DFT results

ZnScGaO4 in R3m, at 300 K by r²SCAN → a-axis κph within one 100 nm crystallite 10 W/m·K, lattice thermal conductivity along the b axis within a single 100 nm grain 10 W/m·K, intragranular κ_lat along the c axis (grain size 100 nm) 4.0 W/m·K
LiInMo3O8 in P3m1, at 600 K by r2SCAN+U → a-axis κph within one 100 nm crystallite 6.2 W/m·K, lattice thermal conductivity along the b axis within a single 100 nm grain 6.2 W/m·K, intragranular κ_lat along the c axis (grain size 100 nm) 3.1 W/m·K
YS2 (yttrium disulfide) in P2_1/c, temp. 600 K by r²SCAN → a-axis κph within one 100 nm crystallite 1.2 W/m·K, lattice thermal conductivity along the b axis within a single 100 nm grain 1.4 W/m·K, intragranular κ_lat along the c axis (grain size 100 nm) 1.4 W/m·K
Y3O4Br in Cmcm, temp. 600 K by r²SCAN → a-axis κph within one 100 nm crystallite 3.4 W/m·K, lattice thermal conductivity along the b axis within a single 100 nm grain 1.7 W/m·K, intragranular κ_lat along the c axis (grain size 100 nm) 2.8 W/m·K
NaCu2O2 in Pnma, temp. 300 K by r²SCAN → a-axis κph within one 100 nm crystallite 4.6 W/m·K, lattice thermal conductivity along the b axis within a single 100 nm grain 12 W/m·K, intragranular κ_lat along the c axis (grain size 100 nm) 1.6 W/m·K
Be2SeS in I-42d, at 300 K by r²SCAN → a-axis κph within one 100 nm crystallite 17 W/m·K, lattice thermal conductivity along the b axis within a single 100 nm grain 17 W/m·K, intragranular κ_lat along the c axis (grain size 100 nm) 18 W/m·K
Sr6Sb2AsP in P21/c, at 300 K by r2SCAN+rVV10 → a-axis κph within one 100 nm crystallite 0.53 W/m·K, lattice thermal conductivity along the b axis within a single 100 nm grain 0.64 W/m·K, intragranular κ_lat along the c axis (grain size 100 nm) 0.61 W/m·K
BaB2Se4 in Cc, temp. 300 K by r2SCAN+rVV10 → a-axis κph within one 100 nm crystallite 0.63 W/m·K, lattice thermal conductivity along the b axis within a single 100 nm grain 0.49 W/m·K, intragranular κ_lat along the c axis (grain size 100 nm) 1.2 W/m·K
BaGa4Sb2O12 in I4/m, at 600 K by r²SCAN → a-axis κph within one 100 nm crystallite 2.1 W/m·K, lattice thermal conductivity along the b axis within a single 100 nm grain 2.1 W/m·K, intragranular κ_lat along the c axis (grain size 100 nm) 3.4 W/m·K
MnSiO3 in Pbcn, at 300 K by r2SCAN+U → a-axis κph within one 100 nm crystallite 1.3 W/m·K, lattice thermal conductivity along the b axis within a single 100 nm grain 1.2 W/m·K, intragranular κ_lat along the c axis (grain size 100 nm) 4.0 W/m·K
GeTe2 in I-42d, at 300 K by r2SCAN+rVV10 → a-axis κph within one 100 nm crystallite 0.86 W/m·K, lattice thermal conductivity along the b axis within a single 100 nm grain 0.86 W/m·K, intragranular κ_lat along the c axis (grain size 100 nm) 1.4 W/m·K
K3SbS4 in Cmc21, at 300 K by r2SCAN+rVV10 → a-axis κph within one 100 nm crystallite 0.38 W/m·K, lattice thermal conductivity along the b axis within a single 100 nm grain 0.42 W/m·K, intragranular κ_lat along the c axis (grain size 100 nm) 0.46 W/m·K
CuRuF6 in P-1, temp. 600 K by r²SCAN → a-axis κph within one 100 nm crystallite 2.6 W/m·K, lattice thermal conductivity along the b axis within a single 100 nm grain 1.9 W/m·K, intragranular κ_lat along the c axis (grain size 100 nm) 3.5 W/m·K
Gd5As2O10I in C2/m, at 600 K by r²SCAN → a-axis κph within one 100 nm crystallite 1.4 W/m·K, lattice thermal conductivity along the b axis within a single 100 nm grain 1.7 W/m·K, intragranular κ_lat along the c axis (grain size 100 nm) 0.93 W/m·K
NiSeO2 in P1, at 600 K by r2SCAN+U → a-axis κph within one 100 nm crystallite 1.4 W/m·K, lattice thermal conductivity along the b axis within a single 100 nm grain 1.2 W/m·K, intragranular κ_lat along the c axis (grain size 100 nm) 1.7 W/m·K
MgNiTi2O6 in R3, temp. 600 K by r2SCAN+U → a-axis κph within one 100 nm crystallite 4.1 W/m·K, lattice thermal conductivity along the b axis within a single 100 nm grain 4.1 W/m·K, intragranular κ_lat along the c axis (grain size 100 nm) 3.9 W/m·K
AgScP2O7 in C2, temp. 600 K by r²SCAN → a-axis κph within one 100 nm crystallite 1.6 W/m·K, lattice thermal conductivity along the b axis within a single 100 nm grain 1.2 W/m·K, intragranular κ_lat along the c axis (grain size 100 nm) 1.8 W/m·K
SrZr(BO3)2 in R-3, at 300 K by r²SCAN → a-axis κph within one 100 nm crystallite 4.0 W/m·K, lattice thermal conductivity along the b axis within a single 100 nm grain 4.0 W/m·K, intragranular κ_lat along the c axis (grain size 100 nm) 2.5 W/m·K
Nb2NiSe2S4 in C2/m, at 600 K by r2SCAN+rVV10 → a-axis κph within one 100 nm crystallite 0.70 W/m·K, lattice thermal conductivity along the b axis within a single 100 nm grain 9.8 W/m·K, intragranular κ_lat along the c axis (grain size 100 nm) 3.6 W/m·K
Ga2TeS4 in I4/m, at 300 K by r2SCAN+rVV10 → a-axis κph within one 100 nm crystallite 3.4 W/m·K, lattice thermal conductivity along the b axis within a single 100 nm grain 3.4 W/m·K, intragranular κ_lat along the c axis (grain size 100 nm) 4.2 W/m·K
Rb2SnO2 in P212121, at 300 K by r²SCAN → a-axis κph within one 100 nm crystallite 0.77 W/m·K, lattice thermal conductivity along the b axis within a single 100 nm grain 0.75 W/m·K, intragranular κ_lat along the c axis (grain size 100 nm) 0.48 W/m·K
Ba2WN3 in P-1, temp. 600 K by r²SCAN → a-axis κph within one 100 nm crystallite 1.1 W/m·K, lattice thermal conductivity along the b axis within a single 100 nm grain 1.1 W/m·K, intragranular κ_lat along the c axis (grain size 100 nm) 1.3 W/m·K
Al2SbP in P-4m2, temp. 600 K by r2SCAN+rVV10 → a-axis κph within one 100 nm crystallite 11 W/m·K, lattice thermal conductivity along the b axis within a single 100 nm grain 11 W/m·K, intragranular κ_lat along the c axis (grain size 100 nm) 6.1 W/m·K
MnAl2Se2S2 in C2, at 300 K by r²SCAN → a-axis κph within one 100 nm crystallite 3.5 W/m·K, lattice thermal conductivity along the b axis within a single 100 nm grain 4.3 W/m·K, intragranular κ_lat along the c axis (grain size 100 nm) 3.6 W/m·K